crystal	symmetry	theory	result
AlCr8	I4/mmm	PBEsol	unit cell volume (18 atoms) 206.1 Å³
YDyRb2Te4	P2/m	r2SCAN+rVV10	volume of the unit cell (Z = 1) 293.4 Å³; volume per atom 36.68 Å³